First-principles data

At the DFT (PBEsol) level, Co6PtNi (C2/m) shows a longitudinal wave velocity of the polycrystalline aggregate of 5.884 km s⁻¹, an aggregate shear-wave velocity VS of 3.161 km s⁻¹ and a Debye temperature from elastic wave velocities of 471.2 K.